Calculated properties

Compound  Symmetry  Case  Method  Remark  Result
Y6Si3Te2S  C2/m  -  HSE12  -  density of states within about 0.4 eV of the Fermi level 0.177 states/eV per atom; highest zone-centre vibration of the computed cell 276.3 cm⁻¹
CaCu2O3  Pmmn  +3% uniaxial strain along [100]  r²SCAN  -  density of states within about 0.4 eV of the Fermi level 0.285 states/eV per atom; energy relative to the unstrained cell 4.897 meV/atom; uniaxial stress, positive in tension 4.329 GPa
In6Au2AgNi3  R-3  -  r²SCAN  -  density of states within about 0.4 eV of the Fermi level 0.440 states/eV per atom; highest zone-centre vibration of the computed cell 220.6 cm⁻¹; energy of mixing from NiAuIn2 and NiAgIn2 in the P-3m1 structure 1.574 meV/atom
ZrB12 (zirconium dodecaboride)  Fm-3m  -  DFT-LDA  -  density of states within about 0.4 eV of the Fermi level 0.099 states/eV per atom
4Ha-tantalum diselenide  -  Cl_Se center (site 1 of 4), 1 in 24  rVV10  -  density of states within about 0.4 eV of the Fermi level 0.673 states/eV per atom
PtPd5Ge3  Amm2  -  GGA-PBEsol  -  density of states within about 0.4 eV of the Fermi level 0.233 states/eV per atom; shear modulus (Hill average) 47.11 GPa; Young's modulus (Hill average) 130.3 GPa; highest zone-centre vibration of the computed cell 243.0 cm⁻¹; energy of mixing from Pt2Ge and Pd2Ge in the P-62m structure -15.14 meV/atom; Poisson's ratio (Hill average) 0.383
Zr4Co3RuSi4  P-1  -  r²SCAN  -  density of states within about 0.4 eV of the Fermi level 0.525 states/eV per atom; energy of mixing from ZrCoSi and ZrRuSi in the Cmcm structure 0.626 meV/atom
Zr2PdAl3  R-3m  Nb substituting for Zr, 1 in 8  GGA-PBEsol  -  density of states within about 0.4 eV of the Fermi level 0.849 states/eV per atom
CuPd2Ca2  C2/m  -  HSE03  -  density of states within about 0.4 eV of the Fermi level 0.296 states/eV per atom
MoTa4  P-1  -  GGA-PBEsol  -  density of states within about 0.4 eV of the Fermi level 1.015 states/eV per atom
Ag3CuAu4Sc4  I4mm  -  r2SCAN+SOC  -  density of states within about 0.4 eV of the Fermi level 0.339 states/eV per atom; energy of mixing from ScAuAg and ScAuCu in the P4/mmm structure 8.399 meV/atom
Ni3Pd3GeSi5  P4mm  -  MGGAC  -  density of states within about 0.4 eV of the Fermi level 0.277 states/eV per atom
AmO2  Fm-3m  N substituting for O, 1 in 16  r²SCAN  doubtful  density of states within about 0.4 eV of the Fermi level 0.648 states/eV per atom; spin polarisation near the Fermi level 100 %
VNbLaSi2C  P4/mmm  2 + 2 superlattice  OFR2  -  density of states within about 0.4 eV of the Fermi level 0.592 states/eV per atom
IrTa4C2  P21/m  neutral V_Ta center (3-fold site), 28-atom cell  r²SCAN  -  density of states within about 0.4 eV of the Fermi level 0.455 states/eV per atom
VTi2CN2  I4/mmm  Mo_V center, 1 in 5  BLYP  -  density of states within about 0.4 eV of the Fermi level 0.449 states/eV per atom